Computed values

With r2SCAN meta-GGA, we obtain for GePd₃Sr₄ (Pmm2, orthorhombic) a net magnetic moment of 0.00 μB/atom.
Calculations on Ag₂O₃Si (P2₁2₁2₁, orthorhombic) with r2SCAN+rVV10 yield a net magnetic moment of 0.00 μB/atom.
Calculations on CoGeNi₂ (P4/mmm, tetragonal) with r2SCAN meta-GGA yield a net magnetic moment of 0.00 μB/atom.
Calculations on Ga₃O₁₂V₅ (I2₁2₁2₁, orthorhombic) with r2SCAN+U yield a net magnetic moment of 0.00 μB/atom.
Calculations on the (110) surface of Ru4FeIr4 (I4/mmm) (11.3 Å film) with HSE06 hybrid DFT yield a net magnetic moment of 0.68 μB/atom.
With r2SCAN meta-GGA, we obtain for CeLi₆Na₂O₆ (R3̄, rhombohedral) a net magnetic moment of 0.00 μB/atom.
Calculations on CoRhSb₂ (P3̄m1, trigonal) with r2SCAN meta-GGA yield a net magnetic moment of 0.00 μB/atom.
Calculations on AsNpS (P2₁/m, monoclinic) with r2SCAN meta-GGA yield a net magnetic moment of 1.32 μB/atom.